DFT results

compound; symmetry; method; free-carrier plasma energy without interband screening [eV]; energy of the lowest-lying plasmon [eV]; Q_LSP (−ε′/ε″) at 633 nm; opaque-surface solar absorptance α_sol [%]; luminous transmittance of a 10 nm thick film [%]; hyperbolic bandwidth [eV]
ZnCaSr; No. 107; DFT-r2SCAN; 3.96; 9.44; 1.5; 32; 55; 0.00